DFT results

BaGeO9Si3 in P-6c2, hexagonal / HSE / electronic permittivity 2.73 / refractive index 1.65 / birefringence 0.019 / reflectance below the gap 0.060 / electronic polarisability 15.7 Å³ per formula unit
Cu2RbS4V in Ama2, orthorhombic / r²SCAN / electronic permittivity 5.40 / ionic permittivity 2.83 / refractive index 2.32 / birefringence 0.334 / reflectance below the gap 0.159 / electronic polarisability 26.1 Å³ per formula unit
As3CsO12Zr2 in R-3c, rhombohedral / HSE / electronic permittivity 2.97 / refractive index 1.72 / birefringence 0.045 / reflectance below the gap 0.071 / electronic polarisability 28.1 Å³ per formula unit
Mg2O6SnV in P1, triclinic / HSE / electronic permittivity 4.25 / refractive index 2.06 / birefringence 0.054 / reflectance below the gap 0.120 / electronic polarisability 13.0 Å³ per formula unit